Simulation summary

At the r²SCAN+rVV10 level, C28H30N4O2S2 (space group P-1) shows a volume of 9.2 Å³ per atom.
According to r²SCAN+rVV10, amorphous Si55La36Mg9 oxide (remark: a learned potential made the glass; this method failed its lab check; its conductivities tend to be low) has a Allen-Feldman thermal conductivity (600 K) of 0.758 W/(m K).